Simulation summary

CdI2-type MgI2, electrons as charge carriers by HSE06 + spin-orbit coupling => Seebeck coefficient at 600 K and a carrier concentration of 1e+18 cm⁻³ -662 uV/K, Seebeck coefficient at 600 K and a carrier concentration of 1e+19 cm⁻³ -464 uV/K, Seebeck coefficient at 600 K and a carrier concentration of 1e+20 cm⁻³ -269 uV/K, Seebeck coefficient at 600 K and a carrier concentration of 1e+21 cm⁻³ -94 uV/K
ZrAu3Al2 (space group P63/mmc) by DFT-r2SCAN => zirconium electric field gradient (V_zz) -4.77 ×10²¹ V/m², zirconium electric field gradient (EFG) asymmetry parameter 0.00, magnitude of e²qQ/h at the Zr site 20.3 MHz, highest pure quadrupole resonance frequency of zirconium 6.09 MHz, aluminum electric field gradient (V_zz) 1.79 ×10²¹ V/m², aluminum electric field gradient (EFG) asymmetry parameter 0.00
ScHfNiRu (space group No. 216) by DFT-r2SCAN => intraband plasma frequency 5.16 eV, root-mean-square Fermi velocity 4.99 ×10⁵ m/s, figure of merit ρ_0λ 9.62 ×10⁻¹⁶ Ω m², degree of spin polarization of the current 9 %
LiIn5Se4S4 (space group No. 111), neutral vacancy on the In sublattice (VIn) by r2SCAN+rVV10 => vacancy-induced change in total magnetic moment 1 μ_B
Ag2MgSnTe4 (space group No. 82), at 300 K by r2SCAN+rVV10 => 50% quantile of the κ_L-weighted phonon frequency distribution for a 100 nm grain size 25 cm⁻¹, 90% quantile of the κ_L-weighted phonon frequency distribution for a 100 nm grain size 68 cm⁻¹
La3Ce2PuN6 (space group No. 12) by DFT-r2SCAN => computed bandgap 0.00 eV
ordered IrIn0.2Al0.8 (space group No. 123) by DFT-r2SCAN => density of electronic states g(E) within roughly 0.4 eV on either side of the Fermi level 0.210 states/eV per atom
Mg6Rh2Cu (space group No. 164) by DFT-r2SCAN => ε″ (interband, 3 eV) 11, ε″ (interband, 5 eV) 4.6
α-quartz SiO2, C-N pair (CO–NO) by DFT-HSE06 (remark: C_O–N_O(-1) has rearranged away from the named sites; C_O–N_O(-1) may not be converged) => charge-state transition level (0/-1) referenced to the VBM 5.25 eV, charge-state transition level (0/-1) under the CBM 2.54 eV
Ti4SnSiC2 (space group No. 187) by DFT-r2SCAN => CIE 1976 lightness 75, a* (CIELAB colour) -2, CIELAB yellow-blue coordinate b* 0.00, colour coordinate C* (CIELAB) 2
Sc2Ir5SiB2 (space group No. 127) by r2SCAN + spin-orbit coupling (remark: The undoped crystal's own electrons and holes change the coefficient by 10 μV/K or more up to 10²¹ per cm³ at 300 K, up to 10²¹ at 600 K and up to 10²¹ at 900 K, and the second set's often at heavier doping and lower temperature too. Those values, of which some even have their sign reversed, hang on the overlap, and on giving electrons and holes the same relaxation time. r2SCAN can close a real gap. HSE06 gives these bands no gap) => Seebeck coefficient at zero doping and T = 300 K -20 uV/K, Seebeck coefficient at zero doping and T = 600 K -38 uV/K, Seebeck coefficient at zero doping and T = 900 K -53 uV/K
Cs2PbI3Cl (space group No. 71) by r2SCAN shifted to the HSE06 gap + spin-orbit coupling => computed blueshift of the absorption onset from the bandgap 0.00 eV, photon energy hν at the 10 per micron onset of direct absorption 2.77 eV, absorption coefficient at 589 nm from direct transitions 5.7 per μm, photovoltaic efficiency limit of a 0.5 μm film from direct optical transitions 27.8 %
cubic ScPdSb(110)/orthorhombic Na2S5(110) heterojunction by r2SCAN+rVV10 with HSE06 band edges => hole barrier from ScPdSb into Na2S5 1.68 eV, electron barrier from Na2S5 into ScPdSb -0.704 eV
LaInSe2 (space group Amm2) by r2SCAN + spin-orbit coupling (remark: The undoped crystal's own electrons and holes change the coefficient by 10 μV/K or more up to 10¹⁸ per cm³ at 300 K, up to 10¹⁹ at 600 K and up to 10²⁰ at 900 K, and the second set's often at heavier doping and lower temperature too. Those values hang on the gap, and on giving electrons and holes the same relaxation time. r2SCAN usually makes a gap too narrow. HSE06 gives these bands a gap of 0.32 eV) => Seebeck coefficient at zero doping and T = 300 K 61 uV/K, Seebeck coefficient at zero doping and T = 600 K 56 uV/K, Seebeck coefficient at zero doping and T = 900 K 59 uV/K
Mg2OS (010) (space group No. 59), Mg2OS termination above Mg2OS by DFT-r2SCAN => computed band gap energy at the crystal face 2.31 eV
monoclinic ZrO2, O-site C (CO), site 4e at 0.05 0.76 0.02 by DFT-HSE06 => charge-state transition level (+4/+3) referenced to the VBM 2.49 eV, charge-state transition level (+4/+3) under the CBM 2.72 eV, charge-state transition level (+1/0) referenced to the VBM 2.85 eV, charge-state transition level (+1/0) under the CBM 2.35 eV, charge-state transition level (0/-2) referenced to the VBM 2.92 eV, charge-state transition level (0/-2) under the CBM 2.29 eV
PbZrO3 (space group Cm) by DFT-r2SCAN => average on-site harmonic force constant for lead 95 N/m, average on-site harmonic force constant for zirconium 329 N/m, average on-site harmonic force constant for oxygen 156 N/m
AgGaCl3Br (space group No. 1) by DD-PBE0 => computed smallest direct gap 5.932 eV
In6O (space group R-3m) by v2-sregTM => computed bandgap 0.00 eV
HfTi2O6 (103) (space group No. 141) by r2SCAN+rVV10 => specific surface energy 0.89 J m-2
Ba2VSe4 (space group No. 11) by DFT-r2SCAN => density of electronic states g(E) within roughly 0.4 eV on either side of the Fermi level 0.266 states/eV per atom, spin polarisation near the Fermi level 99.68 %, maximum site-projected spin moment 1.066 μ_B
Ca3GaN3 (space group No. 176), at 600 K by DFT-r2SCAN => size of cubic forces relative to harmonic forces in per cent for classical thermal motion 24, 100 × τ_4ph⁻¹/τ_total⁻¹ for heat-carrying modes 7, tunnelling contribution as a percentage of thermal conductivity 10
V4CN3 (space group Pmm2) by DFT-PBEsol => density of electronic states g(E) within roughly 0.2 eV on either side of the Fermi level 0.573 states/eV per atom, Hill-averaged shear modulus G_H 242.2 GPa, E_Hill 589.0 GPa, Voigt-Reuss-Hill Poisson ratio ν_VRH 0.216, polycrystalline longitudinal sound velocity 10.30 km/s, polycrystalline shear wave velocity 6.199 km/s
anatase (TiO2) by DFT-r2SCAN => Δa/a (%) per 1% ΔV/V 0.17, percentage change in lattice constant c for a volume change of 1% 0.66
glassy Sb25Ge13Se37Te25 by r2SCAN+rVV10 (remark: a learned potential made the glass; its conductivities tend to be high) => Cahill-Watson-Pohl minimum thermal conductivity at room temperature 0.24 W/(m·K), high-temperature k_min from the Cahill model 0.25 W/(m·K), longitudinal sound velocity v_l 2.19 km/s, shear sound velocity 1.16 km/s
LuNiSi2 (space group Cmcm) by DFT-r2SCAN => bulk elastic modulus 138 GPa
Ta2FeRh (space group No. 123) by r2SCAN + spin-orbit coupling => Fe orbital moment for magnetization along the c axis 0.064 μ_B, m_orb(Fe) for M ∥ a 0.055 μ_B
Fe2NiB (space group No. 62) by r2SCAN, with independent particles => thin-film extinction coefficient (k) at λ = 193 nm 1.86, Re(ñ) of the film at 193 nm 1.48
SrAcMo2O8 (space group No. 119) by r2SCAN+U shifted to the HSE06 gap => static index of refraction (electronic only) 2.02, electronic contribution to the dielectric constant 4.08, 589 nm refractive index 1.97, long-wavelength refractive-index anisotropy 0.127, birefringence at a wavelength of 589 nm 0.126, photon energy hν at the 1 per micron onset of direct absorption 1.38 eV
YGa (001) (space group No. 63), YGa termination above YGa by DFT-r2SCAN => specific surface energy 1.37 J m-2
LaSc5Sb6 (space group No. 12) by r2SCAN+rVV10 => DOS at E_F with SOC 0.14 per eV per atom
TaP2 (space group C2/m) by DFT-r2SCAN => ε″ (interband, 3 eV) 16, ε″ (interband, 5 eV) 19